Task: estimate the r²SCAN result for tetragonal P1 Rh3 Y1 (I4mm, no. 107).
Answer: magnetic moment per formula unit 0.00 μB

Task: estimate the HSEsol result for tetragonal C32 Eu1 N32 Ni8 Zn7 (I-42m, no. 121) (remark: the magnetic order is undecided).
Answer: magnetic moment per formula unit 7.00 μB

Q: What does PBEsol+SOC give for tetragonal Pt2 Si2 U1 (P4/nmm, no. 129) (remark: other calculations of this phase find no net moment)?
A: The magnetic moment per formula unit is 1.58 μB.

Task: estimate the r2SCAN+rVV10 result for CdVI4 (Cm) (remark: the magnetic order is undecided).
Answer: magnetic moment per formula unit 3.0 μB

Q: What does r2SCAN+rVV10 give for tetragonal Cd4 S1 Se2 Te1 (I-42m, no. 121)?
A: The magnetic moment per formula unit is 0.00 μB.

Q: What does r²SCAN give for tetragonal Ge8 Mo7 Si8 Tc1 (I4mm, no. 107)?
A: The magnetic moment per formula unit is 0.00 μB.

Task: estimate the r²SCAN result for rhombohedral Mn1 O6 Tl3 (R-3, no. 148).
Answer: magnetic moment per formula unit 0.76 μB

Q: What does r²SCAN give for rhombohedral C2 Li1 Nb1 Sc2 (R-3m, no. 166)?
A: The magnetic moment per formula unit is 0.00 μB.

Q: What does r²SCAN give for cubic Al2 C1 Nb3 (P4132, no. 213)?
A: The magnetic moment per formula unit is 0.00 μB.

Task: estimate the r²SCAN result for CsCl-type iron monoaluminide (remark: other calculations of this phase find no net moment).
Answer: magnetic moment per formula unit 0.74 μB

Task: estimate the r2SCANh result for tetragonal bismuth oxyiodide (P4/nmm, no. 129).
Answer: magnetic moment per formula unit 0.00 μB

Task: estimate the WC result for Co4N (Pm-3m).
Answer: magnetic moment per formula unit 6.20 μB